chalcopyrite CuInTe2, Te 3d5/2 photoelectron line | HSE06 | E_B measured from E_VBM 569.60 eV
Ba3Lu4O9 (R32), Ba 3d5/2 core level | HSE06 | E_B measured from E_VBM 773.73 eV
ordered Ga0.125Al0.875N (Cm, monoclinic), N 1s photoelectron line, reference: TiN, in space group 225 | r²SCAN | E_B measured from E_VBM 394.93 eV | core-electron binding energy shift (ΔCEBE) -2.24 eV | initial-state contribution to the binding energy shift -3.77 eV | final-state part of the XPS binding energy shift 1.52 eV
ordered Hf0.5Zr0.5O2 (P2_1, monoclinic), Hf 4f photoelectron line, reference: hafnium, in space group 194 | r²SCAN | E_B measured from E_VBM 14.32 eV | core-electron binding energy shift (ΔCEBE) 0.12 eV | initial-state contribution to the binding energy shift -1.77 eV | final-state part of the XPS binding energy shift 1.89 eV